Simulation summary

C₄H₈ClLiO₂ [P2₁2₁2₁] / r2SCAN+rVV10 and r2SCAN / vibrational frequency with the highest IR intensity 419 1/cm / integrated IR intensity (strongest peak) 189 km/mol / ΣI_IR 1686 km/mol / highest polar LO phonon frequency 3117 1/cm
gamma-SnF2 [P41212] / r²SCAN / vibrational frequency with the highest IR intensity 370 1/cm / integrated IR intensity (strongest peak) 291 km/mol / ΣI_IR 1227 km/mol / highest polar LO phonon frequency 507 1/cm
strontium platinum tungsten oxide (SrPtWO₆) [P312] / r²SCAN / vibrational frequency with the highest IR intensity 487 1/cm / integrated IR intensity (strongest peak) 4713 km/mol / ΣI_IR 7761 km/mol / highest polar LO phonon frequency 705 1/cm
strontium scandium selenide (SrSc₂Se₄) [Cmcm] / r2SCAN+rVV10 and r2SCAN / vibrational frequency with the highest IR intensity 174 1/cm / integrated IR intensity (strongest peak) 1198 km/mol / ΣI_IR 3610 km/mol / highest polar LO phonon frequency 311 1/cm
CuRuTeO₆ [C2/c] / PBEsol+U / vibrational frequency with the highest IR intensity 497 1/cm / integrated IR intensity (strongest peak) 2038 km/mol / ΣI_IR 6697 km/mol / highest polar LO phonon frequency 684 1/cm
cesium cadmium arsenide (CsCd₄As₃) [P4/mmm] / r2SCAN+rVV10 and r2SCAN / vibrational frequency with the highest IR intensity 106 1/cm / integrated IR intensity (strongest peak) 1174 km/mol / ΣI_IR 1829 km/mol / highest polar LO phonon frequency 191 1/cm
monoclinic SiP₂O₇ / r²SCAN / vibrational frequency with the highest IR intensity 1022 1/cm / integrated IR intensity (strongest peak) 1273 km/mol / ΣI_IR 9576 km/mol / highest polar LO phonon frequency 1318 1/cm
Sr₂Mn₂O₄Se [Pnma] / r2SCAN and HSE06 / vibrational frequency with the highest IR intensity 468 1/cm / integrated IR intensity (strongest peak) 2122 km/mol / ΣI_IR 5540 km/mol / highest polar LO phonon frequency 672 1/cm
Ba₄In₂Te₂Se₅ [P4/mbm] / r2SCAN+rVV10 and r2SCAN / vibrational frequency with the highest IR intensity 98 1/cm / integrated IR intensity (strongest peak) 386 km/mol / ΣI_IR 2417 km/mol / highest polar LO phonon frequency 239 1/cm
NiTa2Te2O10 [P-1] / r2SCAN+U and HSE06 / vibrational frequency with the highest IR intensity 622 1/cm / integrated IR intensity (strongest peak) 1952 km/mol / ΣI_IR 16646 km/mol / highest polar LO phonon frequency 881 1/cm
cubic BaF₂ [Fm3̄m] / r²SCAN / vibrational frequency with the highest IR intensity 185 1/cm / integrated IR intensity (strongest peak) 655 km/mol / ΣI_IR 655 km/mol / highest polar LO phonon frequency 340 1/cm; vs measured: zone-centre LO phonon = 334 cm⁻¹ (fluorite, far-IR reflectance)
CsH₂F₃ [P2₁2₁2₁] / r²SCAN / vibrational frequency with the highest IR intensity 2262 1/cm / integrated IR intensity (strongest peak) 2117 km/mol / ΣI_IR 7651 km/mol / highest polar LO phonon frequency 2725 1/cm
iron chromium selenide (FeCr₂Se₄) [C2/m] / r2SCAN and PBEsol+U / vibrational frequency with the highest IR intensity 251 1/cm / integrated IR intensity (strongest peak) 461 km/mol / ΣI_IR 1313 km/mol / highest polar LO phonon frequency 287 1/cm
mercury zinc telluride (HgZnTe₂) [Pmn2₁] / r2SCAN+rVV10 and r2SCAN / vibrational frequency with the highest IR intensity 169 1/cm / integrated IR intensity (strongest peak) 90.2 km/mol / ΣI_IR 546 km/mol / highest polar LO phonon frequency 191 1/cm
alpha-P₃N₅ [C2/c] / r²SCAN / vibrational frequency with the highest IR intensity 1406 1/cm / integrated IR intensity (strongest peak) 1895 km/mol / ΣI_IR 14210 km/mol / highest polar LO phonon frequency 1537 1/cm
TlSbP₂Se₆ [P2₁] / r2SCAN+rVV10 and r2SCAN / vibrational frequency with the highest IR intensity 506 1/cm / integrated IR intensity (strongest peak) 354 km/mol / ΣI_IR 2356 km/mol / highest polar LO phonon frequency 514 1/cm